PBEsol gives the point defect N_C in Si2C (No. 141) (site fraction 1/10) a N(E) within ~0.4 eV of E_F of 0.277 states/eV per atom.
PBEsol predicts that a neutral Y-on-Sc antisite in Y2Sc2Ge2N (I4/mmm) (35-atom cell) has a N(E) within ~0.4 eV of E_F of 0.609 states/eV per atom.
r²SCAN+D3(BJ) predicts that NbPtS2TeSe (No. 1) (P1 configuration, 80% heteroatomic pairs) has a N(E) within ~0.4 eV of E_F of 0.469 states/eV per atom.
optB88-vdW predicts that ZrTiPd (No. 63) has a N(E) within ~0.4 eV of E_F of 0.803 states/eV per atom, a frequency of the highest optical mode at Γ in the computed cell of 263.7 cm-1 and an energy of mixing ΔE_mix (reference states: Zr2Pd and Ti2Pd, both in space group I4/mmm) of 37.13 meV per atom.
PBEsol gives Cr2Ru5Rh5 (No. 47) (superlattice, 1/1 stacking) a N(E) within ~0.4 eV of E_F of 1.128 states/eV per atom.
PBEsol predicts that Sn3Hg3Se2Te4 (C2/m) (C2/m order with 50% unlike pairs) has a N(E) within ~0.4 eV of E_F of 0.397 states/eV per atom and an energy relative to the ordered Cm structure of -1.235 meV per atom.
LDA gives VIr2Rh (No. 123) a N(E) within ~0.4 eV of E_F of 0.692 states/eV per atom.
optPBE-vdW predicts that Ti2HfTaC2N2 (No. 8) (superlattice, 1/1 stacking) has a N(E) within ~0.4 eV of E_F of 0.363 states/eV per atom.